DFT results

| Compound | Symmetry | Case | Functional | Result |
|---|---|---|---|---|
| Mn4ZrP2 | P42/mnm, no. 136 | - | DFT (r2SCAN) | real part of the dielectric function at 633 nm 2.6; imaginary part of the dielectric function at 633 nm 24 |
| IrSr6N | C2/m, no. 12 | - | r2SCAN+rVV10 | bulk modulus B 21 GPa |
| Mo3CrGa2C2 | P3m1 | - | DFT (r2SCAN) | μ_0M_s 0.27 T; spin polarization ratio at the Fermi level -14 % |
| CuNd2BaO5 | P4/mbm, no. 127 | - | DFT-PBEsol | clamped-ion dielectric permittivity ε(∞) 5.75 |
| SmCu2In | Fm-3m | (100) surface, ending in 2 Cu over SmIn and, on the other side, ending in SmIn over 2 Cu | DFT (r2SCAN) | surface energy γ̄ (mean of top and bottom surfaces) 1.26 J/m^2; isotropic part of the mean tensile surface stress 1.7 N/m |
| Ba3YSn2O9 | P-3m1 | - | DFT (r2SCAN) | magnetic transition temperature (MFA) 89 K; Curie–Weiss temperature 88 K; spin-wave bandwidth 601 meV |
| K2NaH2F | Cm | -1.2% biaxial strain in the (001) plane | hybrid DFT (HSE06) | calculated smallest direct gap 4.651 eV |
| Cu5Si | P4/mmm | - | DFT (r2SCAN) | ratio of absorption cross-section to particle volume for a small sphere suspended in water at wavelengths of 400 to 700 nm 17 μm²/μm³; ratio of absorption cross-section to particle volume for a small sphere suspended in water at wavelengths of 700 to 1350 nm 3.2 μm²/μm³ |